We ran DFT (r2SCAN) on NpSbS (P4/nmm, tetragonal) and found that its electronic density of states N(E_F) with SO coupling is 0.06 per eV per atom.

We ran DFT (r2SCAN) on YBiV2O8 (yttrium bismuth vanadium oxide) (I-4m2, tetragonal) and found that its static dielectric constant κ is 22.4.

We ran HISS on a (100)-oriented surface of Hf4Fe intermetallic (I4/m, tetragonal) (11.5 Å slab) and found that its calculated energy band gap is 0.00 eV.

We ran PET-OMat-S (machine-learned potential) on TaNbPd6 intermetallic (P-6m2, hexagonal) and found that its enthalpy of formation is -0.43 eV atom⁻¹.